Calculated properties

| crystal | space group | functional | result | experimental value |
|---|---|---|---|---|
| orthorhombic perovskite HfO3Sr | No. 62 | r2SCAN, quasi-harmonic to first order, at constant pressure, with the electrons' part, if any | CP (r²SCAN, T = 300 K) 103.5 J/(mol K) | heat capacity 103.9 J/(mol K) (300 K) |
| Ta3RhPt2 | P4/mmm | PBEsol+DMFT | Sommerfeld coefficient γ 9.870 mJ/(mol K²) | - |